Simulation summary

Within r2SCAN+rVV10, Rb2AgAlSb2 (Ibam, No. 72) is found to have a VB1–VB2 splitting of 0.10 eV.
Within a learned potential, glassy Ge30As12Te33.6Se24.4 is found to have a density of 4.826 g cm⁻³, a total atomic number density of 31.269 atoms/nm³ and an average coordination number Z of 2.771.